Computed values

DFT-HSE06 run on Co₂Te₂ClBr (#25), neutral Te-on-Co antisite (Te_Co) (next to 2 Br and 4 Te), 24-atom cell, from the pure elements (remark: doubtful: it includes the strain energy of another functional's geometry) finished: defect formation energy = 1.66 eV
r²SCAN+SOC run on AlInAu₂Pd₂Ti₂ (#115), neutral Al vacancy (V_Al), 32-atom cell, from the pure elements finished: defect formation energy = 2.24 eV
DFT-r2SCAN run on SrBi2Ta2O9 (Aea2), neutral Sr vacancy, Sr-rich (remark: Another defect let the crystal relax to a form that is 5 meV per atom lower, so the crystal is unstable at 0 K) finished: defect formation energy = 9.88 eV
SOGGA run on SrAg3Ga2 (P-1), neutral C interstitial, 24-atom cell, from the pure elements (remark: doubtful: it includes the strain energy of another functional's geometry) finished: defect formation energy = 2.97 eV
DFT-HSE06 run on Bi₄Ga₄CdS (#8), neutral Bi vacancy (V_Bi) (site 3 of 4), 30-atom cell, from the pure elements (remark: doubtful: it includes the strain energy of another functional's geometry) finished: defect formation energy = 2.02 eV
DFT-PBEsol run on NbBe₃ (#166), neutral Nb vacancy (V_Nb) (16-fold site), 48-atom cell, Nb-rich finished: defect formation energy = 3.76 eV
rVV10 run on Pt₂Sn₂TiSe₁₀ (#156), neutral Sn vacancy (V_Sn) (site 1 of 2), 45-atom cell, from the pure elements finished: defect formation energy = 2.20 eV
DFT-PBEsol run on MgPb2S2Se (P3m1), neutral S vacancy (next to 6 Pb), 24-atom cell, from the pure elements finished: defect formation energy = 2.07 eV
DFT-PBEsol run on Pd₂Sc₅As (#69), neutral As-on-Pd antisite (As_Pd), 32-atom cell, from the pure elements finished: defect formation energy = -0.88 eV
WC run on ZnNiRhSc (#216), neutral Sc-on-Zn antisite (Sc_Zn), 32-atom cell, from the pure elements (remark: doubtful: it includes the strain energy of another functional's geometry) finished: defect formation energy = -0.31 eV
PET-OMat-S (machine-learned potential) run on graţianite (Bi₂MnS₄), neutral Bi vacancy (V_Bi) (7-fold site), 28-atom cell, from the pure elements (remark: not the ground state) finished: defect formation energy = 1.32 eV
BEEF-vdW run on Al₃Pt₄MgCa₂ (#115), neutral Pt vacancy (V_Pt) (site 3 of 3), 40-atom cell, from the pure elements (remark: doubtful: it includes the strain energy of another functional's geometry) finished: defect formation energy = 2.78 eV